DFT results

PbHgSe2 (P3m1) by SevenNet-l3i5 (machine-learned potential) -> formation energy per atom -0.30 eV per atom
KPt4P (potassium platinum phosphide) (P4/nbm) by r2SCAN -> formation energy per atom -0.23 eV per atom
Li3MoCl6 (lithium molybdenum chloride) (R3m) by r²SCAN+D4 -> formation energy per atom -1.72 eV per atom
hexagonal VSi2 by PBEsol -> formation energy per atom -0.58 eV per atom; vs measured: formation enthalpy -125.6 kJ/mol (hexagonal)
TiSnS3 (titanium tin sulfide) (P2_1/m) by r²SCAN+rVV10 -> formation energy per atom -1.07 eV per atom
La3TlN (lanthanum thallium nitride) (Pm-3m) by PBEsol -> formation energy per atom -0.89 eV per atom
Cs2NaPbCl6 (cesium sodium lead chloride) (Fm-3m) by r²SCAN+rVV10 -> formation energy per atom -1.85 eV per atom
K2MnVF6 (potassium manganese vanadium fluoride) (Fm-3m) by PBE -> formation energy per atom -2.60 eV per atom